When Na2PuCdSb2 [Pmc21] is calculated with r2SCAN+rVV10, the density of states at the Fermi energy including spin-orbit interaction is 0.53 per eV per atom.
When Li2MgIr [P-43m] is calculated with r2SCAN, the density of states at the Fermi energy including spin-orbit interaction is 0.36 per eV per atom and the SOC-corrected cohesive energy is 2.94 eV atom⁻¹.
When SrPtP [No. 26] is calculated with r2SCAN, the density of states at the Fermi energy including spin-orbit interaction is 0.01 per eV per atom.
We ran r2SCAN on LaNiRhSn2 [No. 129] and found that its density of states at the Fermi energy including spin-orbit interaction is 0.68 per eV per atom.
When Zr4AuC2P [No. 187] is calculated with r2SCAN, the density of states at the Fermi energy including spin-orbit interaction is 0.40 per eV per atom.
When Ni8PtAs2 [No. 8] is calculated with r2SCAN, the density of states at the Fermi energy including spin-orbit interaction is 0.86 per eV per atom.
We ran r2SCAN+rVV10 on La4SnSe2S [No. 74] and found that its density of states at the Fermi energy including spin-orbit interaction is 0.40 per eV per atom.
We ran r2SCAN on Mn2Pd4GaSb [R-3m] and found that its density of states at the Fermi energy including spin-orbit interaction is 0.38 per eV per atom.
We ran r2SCAN on MoSb2 [No. 36] and found that its density of states at the Fermi energy including spin-orbit interaction is 0.15 per eV per atom.
When Ta6NbGa [No. 200] is calculated with r2SCAN, the density of states at the Fermi energy including spin-orbit interaction is 0.65 per eV per atom.
We ran r2SCAN on LaYRhIr [No. 216] and found that its density of states at the Fermi energy including spin-orbit interaction is 0.41 per eV per atom and its SOC-corrected cohesive energy is 5.62 eV atom⁻¹.
We ran r2SCAN+rVV10 on K2TlTeS [P21/m] and found that its density of states at the Fermi energy including spin-orbit interaction is 0.12 per eV per atom.
We ran r2SCAN+rVV10 on BaSr2Pt [No. 63] and found that its density of states at the Fermi energy including spin-orbit interaction is 0.53 per eV per atom.
When CaAu11Si [No. 12] is calculated with r2SCAN, the density of states at the Fermi energy including spin-orbit interaction is 0.31 per eV per atom.
When Na4Sc3PaSe8 [No. 166] is calculated with r2SCAN, the density of states at the Fermi energy including spin-orbit interaction is 0.65 per eV per atom.
We ran r2SCAN on MgNi6Sn6 [No. 191] and found that its density of states at the Fermi energy including spin-orbit interaction is 0.50 per eV per atom.